Computed values

| formula | symmetry | theory | remark | result |
|---|---|---|---|---|
| BaMnF4 | Cmc21 | revTPSS | - | unit cell volume (24 atoms) 387.6 Å³ |
| CuIrO₃ | P1̄, no. 2 | r²SCAN | - | cell volume (Z = 2) 107.8 Å³; volume per atom 10.78 Å³ |
| Sr₂ZrSnO₆ | P4/mcc, no. 124 | r²SCAN | - | cell volume V 271.9 Å³; number of atoms in the cell 20 |
| TaNbN₂ | Cm, no. 8 | PBE | - | unit cell volume 175.0 Å³; number of formula units Z 4; volume per atom 10.94 Å³ |
| ZrSnTeS2Se | Cm | rVV10 | - | volume of the unit cell 657.1 Å³; number of atoms in the cell 24 |
| Hf₃ZrO₈ | I4̄2m, no. 121 | r²SCAN+rVV10 | - | cell volume (24 atoms) 265.0 Å³; volume per atom 11.04 Å³ |
| BaSrPt | R3m, no. 160 | r²SCAN | - | volume of the unit cell (hexagonal axes) 380.8 Å³; number of atoms in the cell 9 |
| Ca₃LaB₂₄ | Cmmm, no. 65 | r²SCAN | - | unit cell volume (56 atoms) 567.3 Å³ |
| CuSn₂O₃ | P1̄, no. 2 | r²SCAN+rVV10 | - | cell volume 185.0 Å³; number of atoms in the cell 12 |
| MoNb2CN2 | P3m1 | PBEsol | - | unit cell volume 62.94 Å³; number of atoms in the cell 6 |
| CrCo₅Al₆ | Cmmm, no. 65 | r²SCAN | - | unit-cell volume 284.4 Å³; number of atoms in the cell 24 |
| KRe₂S₆ | Fd3̄m, no. 227 | MACE-MPA-0 (machine-learned potential) | - | cell volume (Z = 8) 1756 Å³ |
| Li₂C₃ | C2/m, no. 12 | PBE+D3(BJ) | - | conventional cell volume (20 atoms) 182.6 Å³ |
| In₅GaSb₆ | P4̄m2, no. 115 | SCAN+rVV10 | - | unit cell volume (12 atoms) 401.6 Å³ |
| ScLuTa2O8 | P2 | SCAN | doubtful: the cell isn't fully relaxed | volume of the unit cell 143.9 Å³; number of formula units Z 1 |
| Ti2VO6 | P42/mnm | r²SCAN+rVV10 | - | volume of the conventional unit cell (Z = 2) 182.3 Å³; volume per atom 10.13 Å³ |